DFT results

CaCN<sub>2</sub> in R-3m, +1.6% (0001) biaxial strain / PET-OMAD-S (machine-learned potential) / E<sub>strain</sub>: 2.408 meV/atom / avg. in-plane stress (+ = tension): 1.646 GPa
Au in Fm-3m, +2% biaxial strain in the (001) plane / GGA-PBE (remark: doubtful) / E<sub>strain</sub>: -0.447 meV/atom